Compound & Space group & Method & Result \\
\hline
monoclinic intermetallic Sc$_2$Pd$_3$Au$_2$ & C2/m & r²SCAN & elastic modulus c$_{11}$ 215 GPa; elastic modulus c$_{12}$ 124 GPa; elastic modulus c$_{13}$ 99.8 GPa; elastic modulus c$_{22}$ 188 GPa; elastic modulus c$_{23}$ 125 GPa; elastic modulus c$_{33}$ 190 GPa \\
triclinic C$_7$H$_6$N$_6$O$_2$ & P-1 & r2SCAN+rVV10 & elastic modulus c$_{24}$ -1.6 GPa; elastic modulus c$_{25}$ -0.6 GPa; elastic modulus c$_{26}$ 5.2 GPa; elastic modulus c$_{34}$ 0.2 GPa; elastic modulus c$_{35}$ -1.7 GPa; elastic modulus c$_{36}$ 3.1 GPa \\
Sr2AlO4 & I4/mmm & r²SCAN & elastic modulus c$_{11}$ 202 GPa; elastic modulus c$_{12}$ 83.3 GPa; elastic modulus c$_{13}$ 82.5 GPa; elastic modulus c$_{33}$ 231 GPa; elastic modulus c$_{44}$ 52.3 GPa; elastic modulus c$_{66}$ 94.8 GPa \\
tetragonal Ag$_2$InBSe$_4$ & I-4 & r²SCAN & elastic modulus c$_{11}$ 82.0 GPa; elastic modulus c$_{12}$ 52.5 GPa; elastic modulus c$_{13}$ 54.2 GPa; elastic modulus c$_{33}$ 74.0 GPa; elastic modulus c$_{44}$ 11.1 GPa; elastic modulus c$_{66}$ 23.4 GPa \\
LaMgAuIn & F-43m & r²SCAN & elastic modulus c$_{11}$ 81.7 GPa; elastic modulus c$_{12}$ 55.3 GPa; elastic modulus c$_{44}$ 13.7 GPa \\
monoclinic barium copper scandium telluride (BaCuScTe$_3$) & P2$_1$/m & r2SCAN+rVV10 & elastic modulus c$_{11}$ 52.3 GPa; elastic modulus c$_{12}$ 30.3 GPa; elastic modulus c$_{13}$ 30.3 GPa; elastic modulus c$_{22}$ 89.2 GPa; elastic modulus c$_{23}$ 21.4 GPa; elastic modulus c$_{33}$ 75.6 GPa \\
beta-K2SO4-type thallium selenate & - & r²SCAN & elastic modulus c$_{11}$ 36.8 GPa; elastic modulus c$_{12}$ 18.4 GPa; elastic modulus c$_{13}$ 15.7 GPa; elastic modulus c$_{22}$ 42.9 GPa; elastic modulus c$_{23}$ 24.9 GPa; elastic modulus c$_{33}$ 28.4 GPa \\
tetragonal intermetallic Sr$_4$Mg$_3$Ag & P4/mmm & r²SCAN & elastic modulus c$_{11}$ 33.7 GPa; elastic modulus c$_{12}$ 16.6 GPa; elastic modulus c$_{13}$ 18.3 GPa; elastic modulus c$_{33}$ 29.4 GPa; elastic modulus c$_{44}$ 15.9 GPa; elastic modulus c$_{66}$ 17.4 GPa \\
hexagonal rubidium arsenide & P6$_3$/mmc & r2SCAN+rVV10 & elastic modulus c$_{11}$ 23.6 GPa; elastic modulus c$_{12}$ 12.3 GPa; elastic modulus c$_{13}$ 4.5 GPa; elastic modulus c$_{33}$ 30.4 GPa; elastic modulus c$_{44}$ 4.1 GPa \\
tetragonal strontium calcium manganese oxide (SrCa$_3$Mn$_2$O$_8$) & P4mm & r2SCAN+U and HSE06 & elastic modulus c$_{11}$ 299 GPa; elastic modulus c$_{12}$ 73.9 GPa; elastic modulus c$_{13}$ 85.5 GPa; elastic modulus c$_{33}$ 286 GPa; elastic modulus c$_{44}$ 83.7 GPa; elastic modulus c$_{66}$ 93.4 GPa \\
triclinic Y$_4$B$_3$C$_4$ & P-1 & r²SCAN & elastic modulus c$_{44}$ 25.3 GPa; elastic modulus c$_{55}$ 30.1 GPa; elastic modulus c$_{66}$ 108 GPa; elastic modulus c$_{14}$ -4.0 GPa; elastic modulus c$_{15}$ 0.1 GPa; elastic modulus c$_{16}$ 3.4 GPa \\
Ca4In3 & R-3 & r²SCAN & elastic modulus c$_{11}$ 69.1 GPa; elastic modulus c$_{12}$ 21.2 GPa; elastic modulus c$_{13}$ 14.1 GPa; elastic modulus c$_{33}$ 74.8 GPa; elastic modulus c$_{44}$ 20.0 GPa; elastic modulus c$_{14}$ -3.6 GPa \\